Simulation summary

According to PET-OMat-S (machine-learned potential), TiTa3Nb4 in P4/mmm (remark: without LO-TO splitting) has a highest optical phonon frequency at Γ of 200 cm-1.
At the r²SCAN+rVV10 level, intermetallic Ca2ZnBi2 in Cmc21 (remark: without LO-TO splitting) shows a highest optical phonon frequency at Γ of 234 cm-1.
At the MACE-MPA-0 (machine-learned potential) level, intermetallic Co4Ni5In in P4/mmm (remark: without LO-TO splitting) shows a highest optical phonon frequency at Γ of 227 cm-1.
According to EAM (force field), MoNi3 in Pm-3n (remark: without LO-TO splitting) has a highest optical phonon frequency at Γ of 349 cm-1.